{"compound": "Zr5Si3 on top of InGaAs2(001)", "method": "r2SCAN with HSE06 band edges", "remark": "this method failed a lab check: a barrier's change between two contacts on one III–V crystal; this method failed a lab check: a barrier's change between two nitrides or other such compounds on Si or Ge", "n-type Schottky barrier [eV]": -0.156, "p-type Schottky barrier [eV]": 0.675}